Calculated properties

Li4CuAgSb2 [P-4m2, no. 115] by r2SCAN+rVV10 with the gap of HSE06, with independent particles → film's extinction coefficient k at 365 nm 2.59, film's refractive index n at 365 nm 4.14
TiCo4Ga3 [R-3m, no. 166] by r2SCAN, with independent particles → film's extinction coefficient k at 365 nm 2.74, film's refractive index n at 365 nm 2.92
Ca3Rh4Ge4 [Immm, no. 71] by r2SCAN, with independent particles → film's extinction coefficient k at 365 nm 2.09, film's refractive index n at 365 nm 1.66